First-principles data

Nb4O5 in P42/nmc
functional: r2SCAN+DMFT at 600 K, paramagnetic
DFT+DMFT mass enhancement factor: 1.13
DMFT Sommerfeld coefficient per mole of formula units: 3.7 mJ/(mol K²)
largest instantaneous local magnetic moment along one axis from DMFT: 1.56 Bohr magnetons
largest screened local moment along one axis from paramagnetic DMFT: 0.10 Bohr magnetons
paramagnetic DMFT band gap: 0.0 eV

CrN3Sr3 in P63/m
functional: PBEsol+DMFT at 600 K, paramagnetic
DFT+DMFT mass enhancement factor: 1.08
DMFT Sommerfeld coefficient per mole of formula units: 5.2 mJ/(mol K²)
instantaneous local moment (DFT+DMFT): 1.66 Bohr magnetons
DMFT persistent local moment: 0.13 Bohr magnetons
paramagnetic DMFT band gap: 0.0 eV